Formula  Symmetry  Theory  Result
HfZrN2  P-6m2  DFT (PBE)  volume of the conventional unit cell (4 atoms) 47.76 Å³
CdZnZrY  I4/mmm  N12  volume of the conventional unit cell (Z = 4) 347.0 Å³